MACE-MPA-0 (machine-learned potential) predicts that monoclinic Pb₂SnZnSe₄ (Pm) (remark: without LO-TO splitting) has a highest zone-center phonon frequency of 190 cm⁻¹. r2SCAN and HSE06 predicts that trigonal BaPtIrO₆ (P312) has a highest polar longitudinal frequency of 664 cm-1. r²SCAN predicts that monoclinic BiCu₂F₆ (C2/m) has an elastic constant (C46) of 5.5 GPa. HSE predicts that monoclinic Ta₇O₁₆(BO₃) (Pm) has a calculated least direct gap of 4.21 eV, a density of 7.20 g/cm³ and an energy above competing phases of 38 meV/atom. r2SCAN+rVV10 gives Hf4Pt4TlInSb2 (I-4) a volume of 21.2 Å³ per atom. r2SCAN+U gives monoclinic MnV(PO₄)₂ (P2₁/m) an energy above hull of 45 meV/atom and a density of 3.46 g/cm³. r2SCAN+rVV10 gives monoclinic Cs₂PbCeSe₄ (P2/m) a field gradient Vzz (Pb) of 4.04 ×10²¹ V/m² and a field gradient's asymmetry (Pb) of 0.21. r²SCAN gives cubic LiTaIr₂ (Fm3̄m) a states at the Fermi level per eV per atom of its element (Ta 5d) of 0.027 and a states at the Fermi level per eV per atom of its element (Ir 5d) of 0.073.